According to HSE06+D3, AlAsSiS (P3m1) (+0.5% biaxial strain in the (0001) plane) has a calculated smallest direct gap of 2.763 eV, a hole mass (harmonic mean over directions) of 0.532 m_e, a median energy of the optical transitions of 5.846 eV, an energy relative to the unstrained cell of 0.562 meV/atom and a mean in-plane stress, positive in tension of 0.707 GPa.
According to r2SCAN and HSE06, O6PdRhSr (P312, no. 149) has a highest polar longitudinal frequency of 642 cm-1.
According to r2SCAN, Pd2Pt2Rh (R-3m, no. 166) has an energy of formation of 0.0 eV/atom.
According to r2SCAN, garnet-type F12Fe2Li3Na3 has an energy of formation of -2.9 eV/atom.
At the r2SCAN+rVV10 level, AlP(100) surface (Pbca, no. 61) (against: water) shows a surface semilocal ionisation energy of 5.85 eV and a surface semilocal electron affinity of 3.54 eV.
According to r2SCAN+rVV10, Sc7AsS5 (Cmcm) has a density of 3.85 g/cm³, an energy above competing phases of 9 meV/atom, a cohesive energy of 5.60 eV/atom and a states at Fermi level of 0.50 per eV per atom.
At the r2SCAN level, BaNiN (P4/mmm) shows a resistivity times mean free path along worst axis of 60.0 ×10⁻¹⁶ Ω m².
According to r2SCAN+rVV10, La2S2Te (Immm, no. 71) (300 K) has a median speed (heat carriers along the worst direction) of 1.5 km/s and a median lifetime (heat carriers along the worst direction) of 7.4 ps.
At the r2SCAN+rVV10 level, hexagonal GaTe (P6_3/mmc, no. 194) shows a rms displacement along one axis at 0 K (Ga) of 0.047 Å and a rms displacement along one axis at 0 K (Te) of 0.042 Å.
At the r2SCAN level, iridarsenite (As2Ir) (P2_1/c, no. 14) (600 K) shows a lattice thermal conductivity of 14 W/(m K), an isotopically pure lattice thermal conductivity of 14 W/(m K), a lattice thermal conductivity in 100 nm grains of 8.0 W/(m K), a lattice thermal diffusivity of 6.1 mm²/s, an isochoric heat capacity of 2.30 MJ/(m³ K) and a heat capacity weighted anharmonic linewidth percent of frequency of 0.50.
At the r2SCAN+rVV10 level, C10H10N12NiO2 (P2_1/c, no. 14) shows a net moment of 0.1 μB/atom.
At the r2SCAN level, ordered Mg0.5Cd0.5S (I-42d, no. 122) shows a field gradient Vzz (S) of -3.43 ×10²¹ V/m², a field gradient's asymmetry (S) of 0.80, a quadrupole coupling size (S) of 5.76 MHz and a highest NQR line (S) of 3.18 MHz.
At the r2SCAN level, La5MgGa4 (P4/mmm) shows a width of hyperbolic range of 0.00 eV and a mean interband ε2 from 800 to 2500 nm of 45.
According to PBEsol, Ag2O6PV (C2/m, no. 12) (+2% isotropic strain within the (010) plane) has a lowest optical phonon at the zone centre (negative if imaginary) of 11.49 cm⁻¹, a mean electronic relative permittivity of 5.127 and a long-wavelength refractive index (mean over directions) of 2.264.
According to r2SCAN, Fe-langasite Fe3O14SbSi2Sr3 (FM configuration) (remark: doubtful: the cell isn't fully relaxed) has a calculated band gap of 1.8 eV.
According to r2SCAN, Sr2NiSn3 (Fmmm) has an interband ε2 (0.5 eV) of 32, an interband ε2 (0.75 eV) of 27, an interband ε2 (1 eV) of 13, an interband ε2 (1.25 eV) of 11, an interband ε2 (1.5 eV) of 14 and an interband ε2 (2 eV) of 13.
According to r2SCAN, chalcopyrite N2NaP (I-42d, no. 122) (remark: signs depend on the cell's orientation) has a Pockels coefficient (r41) of -1.14 pm/V and a Pockels coefficient (r63) of -0.44 pm/V.
According to r2SCAN, N4Ti3V (Pm-3m, no. 221) has a bulk modulus of 289 GPa.
At the r2SCAN + spin-orbit coupling level, GaVMo3S8 (R3m) shows an orbital moments (spins along c, V) of -0.017 μB, an orbital moments (spins along c, Mo) of 0.001 μB, an orbital moments (spins along a, V) of 0.003 μB and an orbital moments (spins along a, Mo) of 0.005 μB.
According to r2SCAN, half-Heusler AsHfRh (F-43m, no. 216) has an elastic constant (C11) of 226 GPa, an elastic constant (C12) of 135 GPa and an elastic constant (C44) of 75.2 GPa.
At the PBEsol level, HfCdZn4 (P4/mmm) shows a resistivity times mean free path, ρλ (along c) of 19.06 10⁻¹⁶ Ω m².
According to r2SCAN+rVV10, NiAs-type BiPt(11-20) surface has a surface energy of 0.9 J/m2.
At the r2SCAN level, Au5Pd6Sn (Immm, no. 71) shows a plasma frequency of 5.46 eV, a rms Fermi velocity of 8.56 ×10⁵ m/s, a resistivity times mean free path of 14.6 ×10⁻¹⁶ Ω m², a lowest plasma frequency of 5.18 eV, a highest plasma frequency of 5.96 eV and a resistivity times mean free path along best axis of 12.4 ×10⁻¹⁶ Ω m².
At the r2SCAN+U level, Cu2NiO4 (I4_1/a, no. 88) shows a percent change of axes for 1 percent of volume (a) of 0.34 and a percent change of axes for 1 percent of volume (c) of 0.32.